Computed values

Q: What does GGA-PBE give for GaSm<sub>4</sub>SbS<sub>9</sub> (space group #41)?
A: The unit-cell volume (120 atoms) is 2796 Å³.

Task: estimate the HSE result for Cd<sub>4</sub>MgSe<sub>5</sub> (space group #82).
Answer: unit-cell volume 567.8 Å³ and number of formula units Z 2

Task: estimate the SOGGA result for Ga5N3As2 (space group R3m).
Answer: unit-cell volume (hexagonal axes, 30 atoms) 457.2 Å³

Q: What does PET-OMAD-S (machine-learned potential) give for AlPtLa (space group #62)?
A: The unit-cell volume (12 atoms) is 252.5 Å³.

Task: estimate the LDA result for Hf<sub>4</sub>C<sub>3</sub>N (space group #221).
Answer: unit-cell volume (Z = 1) 94.19 Å³

Q: What does LDA give for GaIr<sub>4</sub>Ta<sub>3</sub> (space group #12)?
A: The unit-cell volume is 479.4 Å³ and the number of formula units Z is 4.

Task: estimate the LDA result for In4GaAlSb6 (space group Cm).
Answer: unit-cell volume (Z = 2) 770.0 Å³ and volume per atom 32.08 Å³

Q: What does GGA-PBEsol give for TiAu<sub>2</sub>Sr<sub>2</sub>Se<sub>5</sub> (space group #12)?
A: The unit-cell volume (20 atoms) is 459.8 Å³.

Q: What does GGA-PBEsol give for VTi (space group #11)?
A: The unit-cell volume (12 atoms) is 176.6 Å³.

Task: estimate the r²SCAN result for B2 HfCo.
Answer: unit-cell volume (Z = 1) 31.83 Å³

Task: estimate the HSE result for Bi<sub>2</sub>CaO<sub>4</sub> (space group #12).
Answer: unit-cell volume (Z = 4) 517.2 Å³

Q: What does PET-OMAD-S (machine-learned potential) give for Si<sub>2</sub>CGe (space group #25)?
A: The unit-cell volume (4 atoms) is 61.65 Å³.

Task: estimate the LDA result for α-AgF2 (space group Pbca).
Answer: unit-cell volume (12 atoms) 156.1 Å³ and volume per atom 13.01 Å³

Q: What does MACE-MPA-0 (machine-learned potential) give for Y<sub>3</sub>SbSe<sub>2</sub> (space group #71)?
A: The unit-cell volume is 311.6 Å³ and the number of formula units Z is 2.

Q: What does HSE give for V<sub>2</sub>O<sub>5</sub> (vanadium(V) oxide) (space group #12)?
A: The unit-cell volume (Z = 2) is 193.3 Å³.

Task: estimate the EAM (force field) result for Au (space group Im-3m).
Answer: unit-cell volume (2 atoms) 34.51 Å³